r2SCAN gives Ir3Sn5 (space group P21/c, No. 14) a volume per atom of 20.7 Å³/atom.